Calculated properties

r²SCAN run on Sc₈Cu₂Ga [C2/m, No. 12] finished: unit cell volume (22 atoms) = 461.3 Å³
LDA run on ZrP₂O₆F₂ [P-3m1, No. 164] finished: unit cell volume = 143.1 Å³, number of atoms in the cell = 11
r²SCAN run on Mg₆AgSb [Amm2, No. 38] finished: unit cell volume (Z = 2) = 349.8 Å³
MACE-MPA-0 (machine-learned potential) run on Ta₅RhPt₄ [P4/mmm, No. 123] finished: unit cell volume = 163.0 Å³, number of formula units Z = 1
r²SCAN run on BaSrZn2Sn2 [P-3m1] finished: unit cell volume = 179.4 Å³, number of atoms in the cell = 6, volume per atom = 29.91 Å³
PBEsol run on Hg2SeTe [R-3m] finished: unit cell volume (hexagonal axes) = 300.4 Å³, number of formula units Z = 3
HISS run on V₄Au₃ [P6/mmm, No. 191] finished: unit cell volume (7 atoms) = 108.5 Å³
MACE-MPA-0 (machine-learned potential) run on La₂Pt₂PAsO₂ [P4mm, No. 99] finished: unit cell volume (8 atoms) = 143.7 Å³
HSE06 run on B19 TiPt finished: unit cell volume (4 atoms) = 61.12 Å³, volume per atom = 15.28 Å³
PBE run on PtIr₃Ge₄ [Pm, No. 6] finished: unit cell volume (Z = 1) = 130.1 Å³, volume per atom = 16.27 Å³
r²SCAN run on CsNaVF2Br4 [I-4m2] finished: unit cell volume = 528.5 Å³, number of formula units Z = 2
HSEsol run on AgInTe₂ [I-42d, No. 122] finished: unit cell volume = 525.1 Å³, number of formula units Z = 4